BLYP gives monoclinic ordered Hf0.5Zr0.5Ta0.5Nb0.5Sn (space group C2, No. 5) an average DOS within approximately ±0.4 eV of the Fermi level of 0.609 states/eV per atom.
DFT-r2SCAN gives monoclinic Y3Al2Si4 (space group C2/m, No. 12) a ratio of absorption cross-section to particle volume for a small sphere suspended in water at wavelengths of 400 to 700 nm of 17 μm²/μm³ and a ratio of absorption cross-section to particle volume for a small sphere suspended in water at wavelengths of 700 to 1350 nm of 4.2 μm²/μm³.
DFT-r2SCAN predicts that Ti3SiN4 (space group Pm-3m) has a ΔEf of -1.27 eV atom⁻¹.
DFT-HSE06 gives Mg-site Li (LiMg) in rhombohedral ordered Mg0.5Cd0.5Te0.5Se0.5 (space group R3m, No. 160) an acceptor ionization energy (0/1−) of 0.11 eV and a (0/1−) acceptor level below the conduction band of 1.72 eV.
DFT-r2SCAN gives tetragonal La5PtZn4 (space group P4/mmm, No. 123) an electronic density of states at the Fermi level N(EF) of 0.79 per eV per atom.
r²SCAN+U+rVV10 predicts that tetragonal Fr2CrBr4 (space group I4/mmm, No. 139) has a T_lum (film thickness 10 nm) of 98 %, a width of the hyperbolic frequency range of 0.27 eV and an average interband contribution to Im(ε) in the 800–2500 nm range of 1.2.
DFT-r2SCAN gives tetragonal YFe2P2 (space group I4/mmm, No. 139) an Y 4d projected DOS at the Fermi level (states/eV per Y atom) of 0.31, a Fe 3d projected DOS at the Fermi level (states/eV per Fe atom) of 0.54 and a P 3p projected DOS at the Fermi level (states/eV per P atom) of 0.091.
DFT-r2SCAN predicts that tetragonal DyPt2Si2 (space group I4/mmm, No. 139) has a ratio of absorption cross-section to particle volume for a small sphere suspended in water at wavelengths of 400 to 700 nm of 22 μm²/μm³ and a ratio of absorption cross-section to particle volume for a small sphere suspended in water at wavelengths of 700 to 1350 nm of 5.8 μm²/μm³.